{"compound": "Rb2KCoF6", "space_group": "Immm, No. 71", "method": "r2SCAN+U", "cell volume V [Å³]": 343.2, "number of formula units Z": 2}